crystal, space group, system, method, calculated energy band gap [eV], experimental value
chalcopyrite CdGeP2, I-42d, -, r²SCAN, 1.25, "band gap 1.72 eV (chalcopyrite, 298 K, direct)"
Th3ZrNi4Sn4, P-43m, -, HSE, 0.33, -
NaSr4GdYAl(BO3)6, P1, -, HSE, 6.74, -
TiIr, Pm-3m, 12 GPa, HSE, 0.00, "TiIr (phase not stated) at ambient pressure: band gap 0 eV (a metal, no gap)"
GaTiN, P3m1, -, r²SCAN, 0.00, -
K6BaO4, P63mc, -, r²SCAN, 2.31, -
MgZr3N4, I4/mmm, -, r²SCAN, 0.00, -
CaBi2InO6, R3, -, HSE, 0.71, -
AlB3P4, Cm, ε_biax = +1.6% in the (010) plane, SCAN, 0.65, -
SrCaAg, C2/m, "(001) surface, 14.5 Å film", HSE, 0.00, -
MnSi8As7S8, P1, -, HSE, 0.61, -
stannite-type Cu2ZnSnSe4, -, uniaxial strain ∥ [110]: -2.4%, GGA-PBEsol, 0.00, unstrained Cu2ZnSnSe4 (kesterite): band gap 1.0 eV (direct)
Cd2Be3O5, I-4m2, -, HSE, 2.82, -
YCoGa2, Cmcm, -, DFT-LDA, 0.00, -
TiGeO4, I41/amd, -, r2SCAN0, 5.46, -
La3SbO3, C2/m, -, HSE, 1.30, -